Computed values

According to r2SCAN meta-GGA, Be2Ti5B8 (space group Amm2) has a D_calc of 4.25 g cm⁻³, an energy above the lowest-energy combination of other phases of 29 meV per atom, a cohesive energy per atom of 6.27 eV atom⁻¹ and a N(EF) of 0.23 per eV per atom. According to r2SCAN meta-GGA, GaPt2CaGe (space group P4/nmm) has a D(EF) with spin-orbit interaction of 0.56 per eV per atom.